Simulation summary

- Mg4Zn3 intermetallic in #191, substitutional Ag on the Mg site (14-fold site), 1-in-24 replacement: vdW-DF-C09 electronic DOS in a window of about ±0.4 eV centered on the Fermi energy 0.310 states/eV per atom
- Ti6HfNb2In3 intermetallic in #65, under biaxial strain of -1.2% in the (001) plane: DFT-LDA electronic DOS in a window of about ±0.4 eV centered on the Fermi energy 1.196 states/eV per atom
- Nb2RuIrO8 (niobium ruthenium iridium oxide) in #44, under biaxial strain of +1% in the (001) plane: TPSS electronic DOS in a window of about ±0.4 eV centered on the Fermi energy 0.244 states/eV per atom, electron spin polarization in an energy window around E_F -30.74 %, largest atomic spin magnetic moment 0.633 Bohr magnetons
- Nb2WAl intermetallic in #123: HSE electronic DOS in a window of about ±0.4 eV centered on the Fermi energy 0.489 states/eV per atom
- TiPd3 intermetallic in #139: vdW-DF3-opt1 electronic DOS in a window of about ±0.4 eV centered on the Fermi energy 0.649 states/eV per atom
- CrFeGe2 (chromium iron germanide) in #225: GGA-PBEsol electronic DOS in a window of about ±0.4 eV centered on the Fermi energy 0.974 states/eV per atom, electron spin polarization in an energy window around E_F -61.94 %, largest atomic spin magnetic moment 1.257 Bohr magnetons, E_MAE (easy axis > 0) 0.000 meV atom⁻¹, magnetocrystalline anisotropy energy density (positive for an easy axis) 0.000 MJ/m³, orbital contribution to the magnetic moment of the most magnetic element 0.019 Bohr magnetons
- Ag4Al3GaTe8 in Cm: GGA-PBEsol electronic DOS in a window of about ±0.4 eV centered on the Fermi energy 0.102 states/eV per atom
- Ba3Sc2ZrO9 (barium scandium zirconium oxide) in #164, substitutional Mg on the Sc site, doped with 25% magnesium: DFT-LDA electronic DOS in a window of about ±0.4 eV centered on the Fermi energy 0.904 states/eV per atom